Calculated properties

crystal	symmetry	functional	result
N1 S1 Y2	R-3m, #166	r²SCAN	resistivity times mean free path along worst axis 20.6 ×10⁻¹⁶ Ω m²
Ir1 Rh6 V1	P4/mmm, #123	r²SCAN	resistivity times mean free path along worst axis 6.76 ×10⁻¹⁶ Ω m²
Ag1 Ni1 Se2	P6_3/mmc, #194	r²SCAN	resistivity times mean free path along worst axis 565 ×10⁻¹⁶ Ω m²
Ag1 Ba1 Mg1 Sr1	Amm2, #38	r²SCAN	resistivity times mean free path along worst axis 33.4 ×10⁻¹⁶ Ω m²; spin polarisation of current -16 %
Pt2 Rh2 Ti3	C2/m, #12	r²SCAN	resistivity times mean free path along worst axis 20.6 ×10⁻¹⁶ Ω m²
Ga8 Pd2 Rh1	C2/m, #12	r²SCAN	resistivity times mean free path along worst axis 20.6 ×10⁻¹⁶ Ω m²
Ag3ZnAl3	R3m	r²SCAN	resistivity times mean free path along worst axis 14.0 ×10⁻¹⁶ Ω m²
Au6 Sn2 Zn1	Cmmm, #65	r²SCAN	resistivity times mean free path along worst axis 14.7 ×10⁻¹⁶ Ω m²